NbTaSb2 in Pc, no. 7 / DFT-PBEsol / unit cell volume: 165.5 Å³ / number of formula units Z: 2 / volume per atom: 20.69 Å³
Pb6SnGeSe8 in Cm, no. 8 / DFT (LDA) / unit cell volume: 881.7 Å³ / number of atoms in the cell: 32
TiIrSn in F-43m / DFT-r2SCAN / unit cell volume (Z = 4): 235.7 Å³
MgSeS in Cm, no. 8 / HSE03 / unit cell volume: 135.2 Å³ / number of formula units Z: 2 / volume per atom: 22.54 Å³
NiAl4 in P3121 / DFT-HSE06 / unit cell volume: 234.7 Å³ / number of formula units Z: 3
wurtzite BP in P63mc / DFT-PBE / unit cell volume: 47.07 Å³ / number of atoms in the cell: 4
InAuCa2O4 in P4/mmm, no. 123 / MACE-MPA-0 (machine-learned potential) / unit cell volume: 115.9 Å³ / number of formula units Z: 1
Zr5GaSn2 in I4/mcm / DFT-r2SCAN / unit cell volume (32 atoms): 691.8 Å³ / volume per atom: 21.62 Å³
Na2Mg2SbBi in P4mm, no. 99 / optPBE-vdW / unit cell volume: 171.1 Å³ / number of formula units Z: 1 / volume per atom: 28.51 Å³
CrOCl in Pmmn, no. 59 / revPBE+D3 / unit cell volume (Z = 2): 94.32 Å³
Re2YLaCSi2 in Cm, no. 8 / PET-OMat-S (machine-learned potential) / unit cell volume: 254.5 Å³ / number of atoms in the cell: 14
ZnLi2SiTe4 in I-42m / PET-OMat-S (machine-learned potential) / unit cell volume: 471.5 Å³ / number of atoms in the cell: 16
AuRh7 in Fm-3m, no. 225 / GFN1-xTB (tight binding) / unit cell volume: 470.0 Å³ / number of atoms in the cell: 32 / volume per atom: 14.69 Å³
TiGeWO6 in P1 / r2SCANh / unit cell volume: 212.9 Å³ / number of formula units Z: 2
HfMoN2 in P-6m2 / DFT-PBE / unit cell volume: 43.48 Å³ / number of formula units Z: 1
MnLiIO6 in P312, no. 149 / DFT-r2SCAN / unit cell volume: 100.2 Å³ / number of atoms in the cell: 9